Computed values

HSE06 run on BeCFLiO3 (Cc) finished: total spin moment = 0.00 μB per formula unit
r2SCAN-L run on inverse Heusler Fe2GaNi finished: total spin moment = 4.98 μB per formula unit
r2SCANh run on Ca2Cu3Nd2O8 (I4/mmm) (remark: 4f moments left out) finished: magnetic moment = 0.00 μB/formula unit
r²SCAN run on Ru3Si7 (Im-3m) finished: total magnetic moment = 0.00 μB/formula unit
r²SCAN run on CuGeAsSe (R3m) finished: net magnetic moment per formula unit = 0.00 μB
r2SCAN+rVV10 run on Sb5V4 (Pmma) finished: total magnetic moment = 0.00 μB per formula unit
r2SCAN+rVV10 run on Br5Pt2Rb (C2/c) finished: magnetic moment = 0.00 μB per formula unit
r2SCAN+rVV10 run on Au2PdTe6 (P-31m) finished: total spin moment = 0.00 μB/formula unit
r²SCAN run on C4NNb4Sc (P4/nmm) finished: total magnetic moment per formula unit = 0.00 μB
r2SCAN+rVV10 run on CN4O2Rb (C2/c) finished: total spin moment = 0.00 μB/formula unit
r²SCAN run on IrNi2Ti (P4/mmm) finished: total spin moment = 0.63 μB per formula unit
r2SCAN+rVV10 run on NOSi2Sr6 (Fm-3m) finished: net magnetic moment per formula unit = 0.00 μB
HSE06 run on CoPt (P-3m1) (remark: other calculations of this phase find no net moment) finished: total spin moment per formula unit = 2.47 μB
LDA run on CrPd6Rh (P4/mmm) (remark: doubtful) finished: magnetic moment per formula unit = 0.00 μB
r²SCAN run on NaO6SbTe (R3) finished: magnetic moment per formula unit = 0.00 μB
r²SCAN run on Fe9Ge3O16 (R3m) (remark: the magnetic order is undecided) finished: magnetic moment per formula unit = 28.0 μB
r²SCAN run on CaMnOSe (Pca2_1) finished: net magnetic moment = 0.00 μB per formula unit
r²SCAN run on low-temperature Al11Mn4 finished: net magnetic moment = 2.18 μB per formula unit
r²SCAN run on MoCo2Ni (I-4m2) (remark: another spin order may be lower) finished: magnetic moment = 2.58 μB/formula unit
r²SCAN run on Ca7Ge3N2 (Cmmm) finished: net moment = 0.00 μB/formula unit
r²SCAN run on Cr2NbO8Ti (C222) (remark: another spin order may be lower) finished: magnetic moment per formula unit = 5.00 μB
HSE06+D3 run on Cl2CuSSb (Cmc2_1) finished: magnetic moment = 0.00 μB per formula unit
r²SCAN run on cesium hexafluoroantimonate (P-31c) finished: magnetic moment = 0.00 μB/formula unit
r2SCAN+rVV10 run on Ba2Ca3Gd2Te8 (P2) finished: net moment = 0.00 μB/formula unit
r²SCAN run on SiZr6 (Pbcm) finished: total magnetic moment = 0.00 μB per formula unit
r²SCAN run on SiO2 (I4/m) finished: magnetic moment per formula unit = 0.00 μB
r2SCAN+rVV10 run on Ag2IInS2 (Cmc2_1) finished: net magnetic moment per formula unit = 0.00 μB
r²SCAN run on BaCr5Fe3 (P-3m1) finished: magnetic moment per formula unit = 0.00 μB
r2SCAN+rVV10 run on Si3V (Pm-3n) (remark: another spin order may be lower) finished: total magnetic moment = 1.36 μB per formula unit
r²SCAN run on La3Pd5Si (Imma) finished: total magnetic moment = 0.00 μB per formula unit
r2SCAN+U run on VSbO4 (Cmcm) finished: net magnetic moment = 0.00 μB per formula unit
GGA-PBE run on ScMnRh2 (Fm-3m) finished: total spin moment per formula unit = 4.33 μB